1. amorphous In-Hf-Si-O (cation ratio In:Hf:Si = 59:24:17): r²SCAN+rVV10 (remark: a learned potential made the glass) high-frequency relative permittivity (ε∞) 3.90, static dielectric constant κ 14.9
2. amorphous gallium-arsenic-selenium (20 at.% Ga, 44 at.% As and 36 at.% Se): r²SCAN+rVV10 (remark: a learned potential made the glass) high-frequency relative permittivity (ε∞) 10.0, static dielectric constant κ 13.7
3. amorphous Hf30.9Al3.8O60.7N4.6: r²SCAN+rVV10 (remark: a learned potential made the glass) high-frequency relative permittivity (ε∞) 4.50, static dielectric constant κ 20.6
4. amorphous Ta/Zr-doped HfO2 (15 cation % Ta and 5 cation % Zr): r²SCAN+rVV10 (remark: a learned potential made the glass) high-frequency relative permittivity (ε∞) 4.47, static dielectric constant κ 20.8
5. amorphous germanium-sulfur (26 at.% Ge and 74 at.% S): r²SCAN+rVV10 (remark: a learned potential made the glass) high-frequency relative permittivity (ε∞) 4.31, static dielectric constant κ 5.59
6. amorphous Y-Si-Zr-O (cation ratio Y:Si:Zr = 50:29:21): r²SCAN+rVV10 (remark: a learned potential made the glass) high-frequency relative permittivity (ε∞) 3.57, static dielectric constant κ 15.1
7. amorphous Hf-Si-Al-Y-O (cation ratio Hf:Si:Al:Y = 45:34:11:10): r²SCAN+rVV10 (remark: a learned potential made the glass) high-frequency relative permittivity (ε∞) 3.40, static dielectric constant κ 12.3
8. amorphous Al51Si49 oxide: r²SCAN+rVV10 (remark: a learned potential made the glass) high-frequency relative permittivity (ε∞) 2.43, static dielectric constant κ 6.13
9. amorphous Hf55Si34Al11 oxynitride with 50% N: r²SCAN+rVV10 (remark: a learned potential made the glass) high-frequency relative permittivity (ε∞) 4.74, static dielectric constant κ 15.7
10. amorphous Ta-Zr-O (cation ratio Ta:Zr = 72:28): r²SCAN+rVV10 (remark: a learned potential made the glass) high-frequency relative permittivity (ε∞) 4.40, static dielectric constant κ 20.9
11. amorphous Al61Ti39 oxide: r²SCAN+rVV10 (remark: a learned potential made the glass) high-frequency relative permittivity (ε∞) 3.94, static dielectric constant κ 17.1
12. amorphous In50Si30Zn20 oxide: r²SCAN+rVV10 (remark: a learned potential made the glass) high-frequency relative permittivity (ε∞) 3.53, static dielectric constant κ 12.3
13. amorphous As16Se78Te6: r²SCAN+rVV10 (remark: a learned potential made the glass) high-frequency relative permittivity (ε∞) 8.64, static dielectric constant κ 12.9
14. amorphous As28Te65Se7: r²SCAN+rVV10 (remark: a learned potential made the glass) high-frequency relative permittivity (ε∞) 17.1, static dielectric constant κ 32.4
15. amorphous As30Ge24Te26Se20: r²SCAN+rVV10 (remark: a learned potential made the glass) high-frequency relative permittivity (ε∞) 12.5, static dielectric constant κ 17.5
16. amorphous B25.2Mg22.3O37.3N15.2: r²SCAN+rVV10 (remark: a learned potential made the glass) high-frequency relative permittivity (ε∞) 2.87, static dielectric constant κ 7.55
17. amorphous Zn-Ge-Ga-W-O (cation ratio Zn:Ge:Ga:W = 48:30:12:10): r²SCAN+rVV10 (remark: a learned potential made the glass) high-frequency relative permittivity (ε∞) 3.55, static dielectric constant κ 11.2
18. amorphous Ge46Se49Te5: r²SCAN+rVV10 (remark: a learned potential made the glass) high-frequency relative permittivity (ε∞) 10.8, static dielectric constant κ 20.3
19. amorphous Si23.8B10.4Ba4.2O49.9N11.7: r²SCAN+rVV10 (remark: a learned potential made the glass) high-frequency relative permittivity (ε∞) 2.53, static dielectric constant κ 5.87
20. amorphous As16Ge15Te69: r²SCAN+rVV10 (remark: a learned potential made the glass) high-frequency relative permittivity (ε∞) 16.0, static dielectric constant κ 25.1
21. amorphous B60H34Si6 at 1.976 g/cm³: r²SCAN+rVV10 (remark: a learned potential made the glass) high-frequency relative permittivity (ε∞) 7.97, static dielectric constant κ 10.9
22. amorphous germanium-arsenic-tellurium (11 at.% Ge, 30 at.% As and 59 at.% Te): r²SCAN+rVV10 (remark: a learned potential made the glass) high-frequency relative permittivity (ε∞) 14.6, static dielectric constant κ 20.3
23. amorphous Zr34.1Sc5.1O31N29.8: r²SCAN+rVV10 (remark: a learned potential made the glass) high-frequency relative permittivity (ε∞) 6.38, static dielectric constant κ 27.5
24. amorphous Hf74Y15Si11 oxynitride with 20% N: r²SCAN+rVV10 (remark: a learned potential made the glass) high-frequency relative permittivity (ε∞) 4.65, static dielectric constant κ 19.8